{"compound": "Cr3Fe3GeAs2", "space_group": "#189", "method": "r²SCAN", "net magnetization [μB/atom]": 0.5}
{"compound": "BaRh2Si9", "space_group": "C2/c", "system": "(021) surface, ending in Ba (out of BaRh) over Si, Rh (out of BaRh) and Si", "method": "r²SCAN", "workfunction [eV]": 2.9}
{"compound": "amorphous Si0.54Al0.23Zr0.23O1.641N0.162", "method": "r2SCAN+rVV10", "remark": "a learned potential made the glass", "density (d) [g cm⁻³]": 3.152, "Young modulus [GPa]": 93.546, "average coordination number of the cations": 4.430, "average bond distance [Å]": 1.808, "energy of formation [eV/atom]": -2.949}
{"compound": "Nb2Fe3Ru", "space_group": "P63/mmc", "method": "r²SCAN", "orbital-resolved DOS at EF for Nb 4d (eV⁻¹ per Nb atom)": 1.17, "orbital-resolved DOS at EF for Fe 3d (eV⁻¹ per Fe atom)": 0.67, "orbital-resolved DOS at EF for Ru 4d (eV⁻¹ per Ru atom)": 0.82}
{"compound": "ScPt5Ge (scandium platinum germanide)", "space_group": "#123", "method": "r²SCAN", "E_f [eV/atom]": -0.7}
{"compound": "Sr4Ta2O9 (strontium tantalum oxide)", "space_group": "#176", "system": "oxygen vacancy, Wyckoff position 12i (0.08, 0.35, 0.6), at the chemical potential limit that most favours the defect", "method": "r2SCAN with HSE06 band edges", "ΔHf (EF = E_VBM + Eg/2) [eV]": 0.06}
{"compound": "Ti2O3 (titanium oxide)", "space_group": "#61", "measured": "Ti2O3 (corundum, R-3c): static permittivity 45 (approximate)", "method": "r2SCAN+U, with HSE06's ε∞", "total (electronic + ionic) dielectric constant": 19}
{"compound": "In2HfBr2I4", "space_group": "#12", "method": "HSE06", "cell volume per atom [Å³ per atom]": 40}
{"compound": "Ag2HfS3 (silver hafnium sulfide)", "space_group": "#12", "method": "r2SCAN shifted to the HSE06 gap", "theoretical absorption onset relative to the band gap [eV]": 0.21, "direct absorption edge (α = 10 μm⁻¹) [eV]": 2.66, "absorption coefficient at 589 nm from direct transitions [per μm]": 0.041, "limiting efficiency of a 0.5-micrometre-thick solar cell based on the direct absorption spectrum [%]": 15.9}
{"compound": "Fe2NiAu intermetallic", "space_group": "#123", "method": "r²SCAN", "Vzz(Fe) [×10²¹ V/m²]": 5.01, "quadrupole asymmetry parameter for iron": 0.06, "Vzz(Ni) [×10²¹ V/m²]": -1.86, "quadrupole asymmetry parameter for nickel": 0.00, "size of the Ni NMR quadrupolar coupling CQ [MHz]": 7.27, "Ni NQR frequency ν_NQR (highest line) [MHz]": 3.63}
{"compound": "orthorhombic Y2W3O12", "method": "r²SCAN", "remark": "without LO-TO splitting", "highest Γ-point phonon frequency [1/cm]": 1019}
{"compound": "Na3ScMo2O6", "space_group": "C2/m", "method": "r2SCAN+U", "VB1–VB2 splitting in the spin channel of the VBM [eV]": 0.08}
{"compound": "FrBaSbS4", "space_group": "#11", "method": "HSE06", "theoretical electronic band gap [eV]": 3.1}
{"compound": "Rb2AcPuS4 (rubidium actinium plutonium sulfide)", "space_group": "#10", "method": "r2SCAN+rVV10", "convex hull distance ΔE_hull [meV/atom]": 14, "energy of cohesion [eV/atom]": 4.74, "theoretical density [g cm⁻³]": 5.24, "spin-orbit-corrected formation energy per atom [eV/atom]": -2.043}
{"compound": "KLiInCl3 (potassium lithium indium chloride)", "space_group": "#11", "method": "r2SCAN+rVV10", "convex hull distance ΔE_hull [meV/atom]": 66, "energy of cohesion [eV/atom]": 3.28, "theoretical density [g cm⁻³]": 2.61}
{"compound": "Mg2Zr2Ti intermetallic", "space_group": "#139", "method": "r²SCAN", "E_f [eV/atom]": 0.0}
{"compound": "AlAg intermetallic", "space_group": "#164", "system": "superlattice with a 4 + 4 repeat", "method": "r²SCAN", "theoretical density [g cm⁻³]": 6.738, "average nearest-neighbor distance [Å]": 2.820, "a [Å]": 2.867, "length of lattice vector c [Å]": 18.68, "average distance from Al to its 12 nearest neighbors [Å]": 2.849, "average distance from Ag to its 12 nearest neighbors [Å]": 2.880}
{"compound": "Rh7Co intermetallic", "space_group": "#225", "method": "PBEsol", "remark": "not the ground state", "electronic DOS in a window of about ±0.4 eV centered on the Fermi energy [states/eV per atom]": 1.369, "spin polarization ratio near the Fermi energy [%]": 1.07, "maximum atom-resolved spin moment [μB]": 1.867}
{"compound": "HfNbCu", "space_group": "P4/nmm", "method": "r²SCAN", "unscreened free-electron (Drude) plasma energy [eV]": 5.29, "smallest principal value of unscreened ħω_p [eV]": 3.56, "lowest bulk plasmon energy [eV]": 12.10, "total solar absorptance of an opaque surface [%]": 41, "visible light transmittance of a 10 nm film [%]": 19, "spectral width of the hyperbolic regime [eV]": 0.00}
{"compound": "X1-La2SiO5", "system": "oxygen vacancy, 4e site (0.11, 0.13, 0.95)", "method": "r2SCAN with HSE06 band edges", "remark": "further charges may be stable", "(+2/+1) defect level above the top of the valence band [eV]": 3.62, "(+2/+1) defect level below the bottom of the conduction band [eV]": 2.62, "(+1/0) defect level above the top of the valence band [eV]": 4.86, "(+1/0) defect level below the bottom of the conduction band [eV]": 1.38, "(0/−1) defect level above the top of the valence band [eV]": 5.53, "(0/−1) defect level below the bottom of the conduction band [eV]": 0.71}
{"compound": "HgFe2Br6Cl2", "space_group": "#147", "method": "r2SCAN+U+rVV10", "cell volume per atom [Å³ per atom]": 32}
{"compound": "antiperovskite Sr3GeO", "space_group": "#62", "system": "strontium vacancy, Wyckoff 4c, x = 0.01, y = 0.25, z = 0.06", "method": "r2SCAN+rVV10 with HSE06 band edges", "remark": "From another starting structure this defect rearranged the whole cell, so a lower form exists, its energies are upper limits, and its levels may be wrong", "(0/−1) defect level above the top of the valence band [eV]": 0.01, "(0/−1) defect level below the bottom of the conduction band [eV]": 0.73, "(−1/−2) defect level above the top of the valence band [eV]": 0.02, "(−1/−2) defect level below the bottom of the conduction band [eV]": 0.71}
{"compound": "Ag2Cr2O7 (silver chromium oxide)", "space_group": "#2", "system": "mobile holes (h⁺)", "method": "r2SCAN with spin–orbit coupling", "remark": "The undoped crystal's own electrons and holes change the coefficient by 10 μV/K or more up to 10¹⁸ per cm³ at 900 K, and the second set's often at heavier doping and lower temperature too. Those values hang on the gap, and on giving electrons and holes the same relaxation time. r2SCAN usually makes a gap too narrow. HSE06 gives these bands a gap of 2.42 eV", "thermoelectric power (TEP) at 600 K with doping of 1e+18 per cubic centimetre [μV K⁻¹]": 763, "thermoelectric power (TEP) at 600 K with doping of 1e+19 per cubic centimetre [μV K⁻¹]": 565, "thermoelectric power (TEP) at 600 K with doping of 1e+20 per cubic centimetre [μV K⁻¹]": 367, "thermoelectric power (TEP) at 600 K with doping of 1e+21 per cubic centimetre [μV K⁻¹]": 173}
{"compound": "Sr4N2Cl5", "space_group": "#71", "system": "(013) slab", "method": "r2SCAN+rVV10", "γ_surf [J/m2]": 0.5}